DFT results

Crystal  Space group  Theory  Result
Bi5ZnSr8  I-4  r2SCAN+rVV10  field gradient Vzz (Zn) -6.53 ×10²¹ V/m²; field gradient's asymmetry (Zn) 0.00; quadrupole coupling size (Zn) 19.3 MHz; highest NQR line (Zn) 5.78 MHz
NpPb2S4  Pbam  r2SCAN+rVV10  field gradient Vzz (Pb) 9.44 ×10²¹ V/m²; field gradient's asymmetry (Pb) 0.61
BeCaNaSi2O6F  P2_12_12_1  r2SCAN meta-GGA  field gradient Vzz (F) 5.57 ×10²¹ V/m²; field gradient's asymmetry (F) 0.40
Li6MnFe(CO3)2(PO4)2  Pm  r2SCAN+U  field gradient Vzz (Mn) -5.72 ×10²¹ V/m²; field gradient's asymmetry (Mn) 0.91; quadrupole coupling size (Mn) 45.6 MHz; highest NQR line (Mn) 12.3 MHz; field gradient Vzz (Fe) 14.4 ×10²¹ V/m²; field gradient's asymmetry (Fe) 0.42
Ca3Mg5Ag  P-62m  r2SCAN meta-GGA  field gradient Vzz (Ca) -0.11 ×10²¹ V/m²; field gradient's asymmetry (Ca) 0.25; quadrupole coupling size (Ca) 0.113 MHz; highest NQR line (Ca) 0.024 MHz; field gradient Vzz (Ag) -2.77 ×10²¹ V/m²; field gradient's asymmetry (Ag) 0.00
Nb4ZnLi3O12  P1  r2SCAN meta-GGA  field gradient Vzz (Zn) 6.31 ×10²¹ V/m²; field gradient's asymmetry (Zn) 0.02; quadrupole coupling size (Zn) 18.6 MHz; highest NQR line (Zn) 5.58 MHz
AlZn3Hf2  Pmm2  r2SCAN meta-GGA  field gradient Vzz (Al) 1.97 ×10²¹ V/m²; field gradient's asymmetry (Al) 0.13; quadrupole coupling size (Al) 6.97 MHz; highest NQR line (Al) 2.08 MHz
GaZn2Pd4Zr  P4/mmm  r2SCAN meta-GGA  field gradient Vzz (Zr) 4.60 ×10²¹ V/m²; field gradient's asymmetry (Zr) 0.00; quadrupole coupling size (Zr) 19.6 MHz; highest NQR line (Zr) 5.87 MHz; field gradient Vzz (Pd) 6.49 ×10²¹ V/m²; field gradient's asymmetry (Pd) 0.09